Computed values

Formula	Symmetry	Case	Theory	Result
CuMnPdO4	Imma	-	r2SCAN+U	total magnetic moment per atom 0.00 Bohr magnetons per atom
BaGe₇P₁₂(101̄1) surface	R3̄	Ba-terminated, with Ge beneath, from the bulk band edges	DFT-HSE06	surface ionization potential 3.70 eV
Ti₂NbIn	P4/mmm	-	DFT-r2SCAN	average net Bader charge per Ti atom 0.85 e; average net Bader charge per Nb atom -0.73 e; average net Bader charge per In atom -0.96 e
CdH₂Se₂O₈	P2₁/c	-	r2SCAN shifted to the HSE06 gap	E_onset (direct absorption, α = 1/μm) 5.52 eV; calculated absorption onset energy minus bandgap 0.63 eV; E_onset (direct absorption, α = 10/μm) 6.15 eV; optical absorption coefficient for vertical transitions at a wavelength of 589 nm 0.00 per μm; ideal PCE at 0.5 μm absorber thickness (direct transitions only) 0.0 %
Sc₈PtAl₂	Immm	-	DFT-r2SCAN	DOS at EF 0.63 per eV per atom
Mg4MnTe5	I-4	-	r2SCAN+rVV10 and HSE06	max. longitudinal piezo coefficient e 0.15 C m⁻²; longitudinal piezoelectric d constant maximised over direction 4.2 pC/N; maximum shear piezoelectric charge constant 7.2 pC/N; absolute value of the hydrostatic piezoelectric charge coefficient 0.0 pC/N; largest longitudinal piezoelectric voltage constant 62.9 mV m/N; (k_t²)_max 0.5 %
rutile germanium dioxide	P4₂/mnm	As–Ga defect pair (As(Ge)–Ga(Ge))	DFT-HSE06	magnetic moment (q = 0) 0 μB
ScZrCS	P6̄m2	-	DFT-r2SCAN	volume-normalized absorption cross section of a small nanosphere in water (400–700 nm) 14 μm²/μm³; volume-normalized absorption cross section of a small nanosphere in water (700–1350 nm) 6.5 μm²/μm³